Computed values

Bi₂MgTe₄ (space group R3̄m), at T = 300 K; r²SCAN+rVV10; median group velocity of heat-carrying phonons along the direction of highest thermal conductivity: 0.98 km s⁻¹; median lifetime of heat-carrying phonons along the direction of highest thermal conductivity: 12 ps
CoMn₄O₈ (space group C2/m), at T = 600 K; r²SCAN+U; median group velocity of heat-carrying phonons along the direction of lowest thermal conductivity: 2.0 km s⁻¹; median relaxation time of heat-carrying phonons along the lowest-κ direction: 5.1 ps
Sc4Te5Se (space group C2/m), at 600 K; r²SCAN+rVV10; median group velocity of heat-carrying phonons along the direction of lowest thermal conductivity: 1.3 km s⁻¹; median relaxation time of heat-carrying phonons along the lowest-κ direction: 13 ps
SmCrS₃ (space group Pnma), at T = 300 K; r²SCAN; median group velocity of heat-carrying phonons along the direction of lowest thermal conductivity: 2.0 km s⁻¹; median relaxation time of heat-carrying phonons along the lowest-κ direction: 15 ps